Simulation summary

With r2SCAN+rVV10 with HSE06 band edges, we obtain for Sb vacancy in BaCaMgSbP (space group Cmc21) (remark: further charges may be stable) a number of unpaired electrons in the +2 charge state of 1 and a number of unpaired electrons in the +1 charge state of 0.00.
Calculations on Ga on Sn's site in 2H-SnS2 (space group P-3m1) with r2SCAN+rVV10 with HSE06 band edges yield a number of unpaired electrons in the +3 charge state of 0.00, a number of unpaired electrons in the +2 charge state of 1, a number of unpaired electrons in the +1 charge state of 0.00 and a number of unpaired electrons in the -1 charge state of 0.00.
With r2SCAN with HSE06 band edges, we obtain for Li on Mg's site in CuMg2GaSe4 (space group I-42m) (remark: further charges may be stable) a number of unpaired electrons in the 0 charge state of 1 and a number of unpaired electrons in the -1 charge state of 0.00.
With r2SCAN+rVV10 with HSE06 band edges, we obtain for As vacancy in MgCdSn2As4 (space group I-4) (remark: further charges may be stable) a number of unpaired electrons in the +1 charge state of 0.00, a number of unpaired electrons in the 0 charge state of 1 and a number of unpaired electrons in the -1 charge state of 0.00.
With r2SCAN with HSE06 band edges, we obtain for a N_O center in Gd2S3-type yttria (space group Pnma, #62) (site 4c at 0.13 0.25 0.78) a number of unpaired electrons in the +3 charge state of 2, a number of unpaired electrons in the +2 charge state of 1, a number of unpaired electrons in the +1 charge state of 0.00, a number of unpaired electrons in the 0 charge state of 1 and a number of unpaired electrons in the -1 charge state of 0.00.
With r2SCAN with HSE06 band edges, we obtain for an O_i center in strontium germanate (space group P-1, #2) a number of unpaired electrons in the +1 charge state of 1, a number of unpaired electrons in the 0 charge state of 0.00 and a number of unpaired electrons in the -2 charge state of 0.00.
With r2SCAN with HSE06 band edges, we obtain for a S_P center in tetragonal cadmium diphosphide (site 8b at 0.02 0.02 0.63) a number of unpaired electrons in the +1 charge state of 0.00, a number of unpaired electrons in the 0 charge state of 1 and a number of unpaired electrons in the -1 charge state of 0.00.
Calculations on Li on Sr's site in Sr2InTaO6 (space group C2/m) with r2SCAN with HSE06 band edges yield a number of unpaired electrons in the +2 charge state of 1, a number of unpaired electrons in the +1 charge state of 0.00, a number of unpaired electrons in the 0 charge state of 1 and a number of unpaired electrons in the -1 charge state of 0.00.
Calculations on an O_i center in Nb13CuO33 (space group C2/m, #12) with r2SCAN with HSE06 band edges (remark: further charges may be stable; By its imaginary polar vibration the perfect crystal would distort at 0 K, and these numbers are for the undistorted form) yield a number of unpaired electrons in the 0 charge state of 0.00, a number of unpaired electrons in the -1 charge state of 1 and a number of unpaired electrons in the -2 charge state of 0.00.
With r2SCAN with HSE06 band edges, we obtain for a K_Ba center in barium zirconium borate (space group R-3, #148) (remark: further charges may be stable) a number of unpaired electrons in the 0 charge state of 1 and a number of unpaired electrons in the -1 charge state of 0.00.
With r2SCAN with HSE06 band edges, we obtain for Ti vacancy in TiSn9O20 (space group C2/m) a number of unpaired electrons in the +3 charge state of 1, a number of unpaired electrons in the +1 charge state of 1, a number of unpaired electrons in the 0 charge state of 0.00, a number of unpaired electrons in the -3 charge state of 1 and a number of unpaired electrons in the -4 charge state of 0.00.
With r2SCAN with HSE06 band edges, we obtain for F vacancy in CaSnF6 (space group R-3) a number of unpaired electrons in the +1 charge state of 0.00, a number of unpaired electrons in the 0 charge state of 1 and a number of unpaired electrons in the -1 charge state of 0.00.
With r2SCAN with HSE06 band edges, we obtain for a N_O center in gallium vanadate (space group Cmcm, #63) (site 8g at 0.23 0.98 0.25) (remark: further charges may be stable) a number of unpaired electrons in the 0 charge state of 1 and a number of unpaired electrons in the -1 charge state of 0.00.
Calculations on a Cl_S center in pyrite-type ruthenium disulphide (space group Pa-3, #205) with r2SCAN with HSE06 band edges yield a number of unpaired electrons in the +1 charge state of 0.00 and a number of unpaired electrons in the 0 charge state of 1.
Calculations on a Se_Br center in praseodymium oxybromide (space group P4/nmm, #129) with r2SCAN+rVV10 with HSE06 band edges yield a number of unpaired electrons in the +3 charge state of 0.00, a number of unpaired electrons in the +1 charge state of 2, a number of unpaired electrons in the 0 charge state of 1 and a number of unpaired electrons in the -1 charge state of 0.00.
With r2SCAN with HSE06 band edges, we obtain for a Va_Zn center in zinc(II) oxide (remark: further charges may be stable) a number of unpaired electrons in the -1 charge state of 1 and a number of unpaired electrons in the -2 charge state of 0.00.